Calculated properties

Formula, Space group, Functional, Conventional cell volume [Å³], Number of atoms in the cell
Pb1 S3 V1, Pm-3m, PBEsol, 97.61, 5